First-principles data

Calculations on Cr2Mo6Sc3Zr in #160 with BEEF-vdW yield a calculated E_gap of 0.0 eV.
With HSE06, we obtain for CeNpPSe in #160 a calculated E_gap of 0.0 eV.
Calculations on CrGeRh2 in #225 with r2SCAN yield a calculated E_gap of 0.0 eV.
Calculations on BaCu2EuSb2 in #164 with HSE06 yield a calculated E_gap of 0.0 eV.
Calculations on BiRuO4 in Pc with r2SCAN yield a calculated E_gap of 0.5 eV.
With r2SCAN, we obtain for NdOSe2Te in #129 a calculated E_gap of 0.0 eV.
Calculations on Ba3FeMn2O9 in #156 (ε_biax = +1.5% in the (0001) plane) with PBEsol yield a calculated E_gap of 0.0 eV.
With evGW0, we obtain for O7Sc2Ti2 in #12 a calculated E_gap of 6.5 eV.